At the hybrid DFT (HSE06) level, SnEuF7 (space group P21/c) shows a theoretical lowest direct bandgap of 5.10 eV. According to r2SCAN+U, NiPdO2 (space group I4122) has a theoretical lowest direct bandgap of 1.44 eV. According to hybrid DFT (HSE06), C13H12O6 (space group P21) has a theoretical lowest direct bandgap of 5.05 eV and a theoretical SOC-corrected band gap of 5.04 eV. According to hybrid DFT (HSE06), CaAuP (space group Pnma) has a theoretical lowest direct bandgap of 1.25 eV, a theoretical SOC-corrected band gap of 1.13 eV and a theoretical min. direct gap (incl. SOC) of 1.18 eV. At the hybrid DFT (HSE06) level, Cu5LiI6 (space group C2) shows a theoretical lowest direct bandgap of 3.01 eV and a theoretical SOC-corrected band gap of 2.78 eV. According to r2SCAN+rVV10, NiDy6Cl10 (space group P-1) (remark: 4f levels left out) has a theoretical lowest direct bandgap of 0.58 eV. At the GW (G0W0 from r2SCAN) level, AlAg2BS4 (space group I-4) shows a theoretical lowest direct bandgap of 3.55 eV, a Z(VBM) of 0.78, a CBM quasiparticle weight Z of 0.81, a theoretical SOC-corrected band gap of 3.37 eV and a theoretical min. direct gap (incl. SOC) of 3.54 eV. At the r2SCANh level, CaMo2O7 (space group P21) shows a theoretical lowest direct bandgap of 4.96 eV, a theoretical SOC-corrected band gap of 4.93 eV, a crystal density of 3.09 g/cm^3 and an energy relative to competing phases of 96 meV atom⁻¹. According to hybrid DFT (HSE06), InTlP2S7 (space group C2) has a theoretical lowest direct bandgap of 3.06 eV, a theoretical SOC-corrected band gap of 2.85 eV and a theoretical min. direct gap (incl. SOC) of 3.02 eV. At the DFT (r2SCAN) level, PbNaCs4NS3 (space group P-1) shows a theoretical lowest direct bandgap of 1.12 eV. According to GW (G0W0 from r2SCAN), ordered Ba0.5Sr0.5Fe2O4 (space group P-31m) has a theoretical lowest direct bandgap of 4.23 eV, a theoretical SOC-corrected band gap of 4.21 eV, a Z(VBM) of 0.69 and a CBM quasiparticle weight Z of 0.65. At the hybrid DFT (HSE06) level, CaGeS2 (space group Pmc21) shows a theoretical lowest direct bandgap of 1.06 eV and a theoretical SOC-corrected band gap of 1.06 eV. According to hybrid DFT (HSE06), Sc3CeRb3Se8 (space group R-3m) has a theoretical lowest direct bandgap of 1.93 eV, a theoretical SOC-corrected band gap of 1.66 eV and a theoretical min. direct gap (incl. SOC) of 1.76 eV. At the hybrid DFT (HSE06) level, SiTeS (space group C2/m) shows a theoretical lowest direct bandgap of 2.55 eV and a theoretical SOC-corrected band gap of 2.17 eV. According to hybrid DFT (HSE06), Cs3NaMgSe2I2 (space group I-4m2) has a theoretical lowest direct bandgap of 3.72 eV and a theoretical SOC-corrected band gap of 3.57 eV. At the hybrid DFT (HSE06) level, K3Bi2CrSe6 (space group C2/m) shows a theoretical lowest direct bandgap of 1.89 eV and a theoretical SOC-corrected band gap of 1.65 eV. At the hybrid DFT (HSE06) level, InAuSiTe4 (space group C2) shows a theoretical lowest direct bandgap of 1.16 eV. At the hybrid DFT (HSE06) level, C10H10N4O2S2 (space group P-1) shows a theoretical lowest direct bandgap of 4.03 eV and a theoretical SOC-corrected band gap of 3.96 eV. According to hybrid DFT (HSE06), InOF (indium oxyfluoride) (space group P63mc) has a theoretical lowest direct bandgap of 3.50 eV and a theoretical SOC-corrected band gap of 3.26 eV. At the r2SCAN+rVV10 level, NH4K6Na4Be6In4AlF30 (space group R3m) shows a theoretical lowest direct bandgap of 4.42 eV. According to hybrid DFT (HSE06), SnMn2S4 (space group Cmmm) has a theoretical lowest direct bandgap of 1.95 eV and a theoretical SOC-corrected band gap of 1.44 eV. At the hybrid DFT (HSE06) level, C18H21N (space group P-1) shows a theoretical lowest direct bandgap of 5.34 eV and a theoretical SOC-corrected band gap of 5.30 eV. According to hybrid DFT (HSE06), MgLaH5 (space group Cmcm) has a theoretical lowest direct bandgap of 2.68 eV and a theoretical SOC-corrected band gap of 2.43 eV. According to hybrid DFT (HSE06), C10H10O2 (space group P-1) has a theoretical lowest direct bandgap of 3.14 eV and a theoretical SOC-corrected band gap of 3.11 eV.